DFT results

r²SCAN with HSE06 band edges gives Al(i) in AlCa3N3 (P21/c, No. 14) (in the growth that favours it most) a charge-state +3 formation energy (E_F at the VB maximum) of -1.74 eV.